With r2SCAN+rVV10, we obtain for ZrSn2S2Se4 [P3m1, trigonal] a unit cell volume of 224.3 Å³ and a number of atoms in the cell of 9.